Computed values

Task: estimate the r²SCAN+U and PBEsol+U result for Sr₅Mn₅O₁₃ [P4/m, #83].
Answer: high-frequency dielectric constant 7.51, phonon contribution to the static permittivity 15.0, refractive index n 2.74, birefringence Δn 0.172, optical reflectivity at photon energies below E_g 0.216 and electronic polarizability 46.3 Å³ per formula unit

Q: What does DFT-r2SCAN give for Ba₂CeTcO₆ [Fm3̄m, #225]?
A: The average spin moment m_s per Tc site including the moments it induces is 2.94 μ_B.

Task: estimate the r²SCAN+rVV10 result for P4₂/mnm TiO₂(101) covered by Pnma LaGaO₃(110).
Answer: work of separation 1.81 J m⁻², shortest distance across the interface 1.88 angstrom and interface dipole -1.29 eV

Q: What does DFT-r2SCAN give for CuAu₄ZnAl₂ [R3̄m, #166]?
A: The ΔE_f is -0.26 eV per atom.

Q: What does DFT-r2SCAN give for Sc₄AgAu₃ [R3̄m, #166]?
A: The avg. Bader vol. (Sc) is 11.2 Å3, the avg. Bader vol. (Ag) is 24.2 Å3 and the avg. Bader vol. (Au) is 28.9 Å3.

Task: estimate the DFT-r2SCAN result for Hf₂Co₂Ni₅ [C2/m, #12] (remark: metallic, and in good metals electrons carry most of the heat).
Answer: bulk/shear modulus ratio 2.46, longitudinal speed of sound 5.19 km s⁻¹, shear wave velocity 2.67 km s⁻¹, Debye velocity 2.99 km s⁻¹, T_D 383 K and minimum phonon thermal conductivity 1.1 W m-1 K-1

Q: What does DFT-r2SCAN give for Ni₃Be₂Si₂ [R3m, #160]?
A: The mean atomic volume is 10.5 Å³ per atom.

Task: estimate the r²SCAN+rVV10 result for Rb₄Np₃SbTe₈ [R3̄m, #166].
Answer: avg. Bader vol. (Rb) 30.0 Å3, avg. Bader vol. (Np) 24.2 Å3, avg. Bader vol. (Sb) 26.1 Å3 and avg. Bader vol. (Te) 49.5 Å3